DFT results

| compound | symmetry | theory | result |
|---|---|---|---|
| HfNbRuCu | Pmmm | HSE06 | volume of the conventional unit cell (4 atoms) 64.54 Å³ |
| Bi<sub>4</sub>O<sub>4</sub>TeSe | Cmmm | PBEsol | unit cell volume 382.2 Å³; number of atoms in the cell 20; volume per atom 19.11 Å³ |